Simulation summary

aluminium tetraoxycarbide (Cmc21, No. 36) was studied in DFT (r2SCAN), where its total spin moment equals 0.00 μB/formula unit.